First-principles data

| Crystal | Space group | Theory | ρλ along the worst axis [×10⁻¹⁶ Ω m²] |
|---|---|---|---|
| Mg4Ir2InSn intermetallic | P-6m2 | r2SCAN | 18.7 |
| gold indium germanide (Au6InGe2) | C2/m | r2SCAN | 24.1 |